F8K2Rh [C2/m]; r2SCAN shifted to the HSE06 gap; refractive index in the long-wavelength limit 1.59; ε∞ 2.54; refractive index at 589 nm 1.66; birefringence Δn at long wavelengths 0.133; birefringence value (Δn) at λ = 589 nm 0.156; E_onset (direct absorption, α = 1/μm) 2.42 eV